In5AsSb4 (space group R3m, No. 160) by PET-OMAD-S (machine-learned potential) -> cell volume V (hexagonal axes) 999.3 Å³, number of formula units Z 3
C16H28N2S2Zn (space group C2, No. 5) by HSE06+D3 -> cell volume V (Z = 4) 1848 Å³
Al3BN4 (space group P3m1, No. 156) by PBE -> cell volume V (Z = 2) 152.5 Å³
titanium zinc silicide Ti3Zn2Si (space group P4/mmm, No. 123) by PBEsol -> cell volume V 87.13 Å³, number of formula units Z 1, volume per atom 14.52 Å³
lutetium titanium oxide Lu2TiO5 (space group Pnma, No. 62) by r²SCAN -> cell volume V 409.0 Å³, number of formula units Z 4
Cd5ZnSe3STe2 (space group Cm, No. 8) by rev-vdW-DF2 -> cell volume V (Z = 2) 723.6 Å³
MnFePdNi5 (space group P4/mmm) by PBEsol -> cell volume V 90.74 Å³, number of formula units Z 1, volume per atom 11.34 Å³
intermetallic TiCo (space group Pm-3m, No. 221) by MACE-MPA-0 (machine-learned potential) (remark: not the ground state) -> cell volume V 26.54 Å³, number of formula units Z 1, volume per atom 13.27 Å³
cesium platinum silicide CsPt2Si2 (space group I4/mmm, No. 139) by PBE -> cell volume V 256.5 Å³, number of formula units Z 2
Sr2Pt2Bi (space group C2/c) by r2SCAN+rVV10 -> cell volume V (20 atoms) 507.0 Å³
AgInTeSe (space group I2_12_12_1, No. 24) by HSE06 -> cell volume V 498.8 Å³, number of atoms in the cell 16
zirconium tin oxide ZrSnO4 (space group Pmma, No. 51) by r²SCAN -> cell volume V 299.9 Å³, number of atoms in the cell 24